Crystal	Symmetry	Method	Remark	Result
La3Cu2Sn2	Immm	DFT (r2SCAN)	-	magnetisation 0.048 T; spin polarisation at Fermi level 43 %
TiNb$_{2}$TaC$_{4}$	P2/m	hybrid DFT (HSE06)	doubtful: it includes the strain energy of another functional's geometry	formation energy -0.82 eV per atom
SrAlTcO5	C2/c	DFT (r2SCAN)	-	volume 12.8 Å³ per atom
Sn$_{4}$As$_{2}$P	I$\bar{4}$2m	r2SCAN+rVV10	-	formation energy 0.01 eV per atom